At the PET-MAD-S 1.6 (machine-learned potential) level, Hf3N4 (space group Fd-3m) shows a volume of the unit cell (56 atoms) of 732.6 Å³ and a volume per atom of 13.08 Å³. At the r²SCAN+rVV10 level, GeSH2 (space group Cm) (remark: doubtful: it relaxed to a cell whose proportions differ from the given one's by over 8%) shows a volume of the unit cell (Z = 2) of 153.6 Å³. According to CHGNet 0.3.0+D3(BJ) (machine-learned potential), Mo2WS6 (space group Cm) has a volume of the unit cell of 314.0 Å³, a number of formula units Z of 2 and a volume per atom of 17.45 Å³. According to PBEsol, Sb (space group Pm-3m) has a volume of the unit cell (1 atom) of 28.87 Å³ and a volume per atom of 28.87 Å³.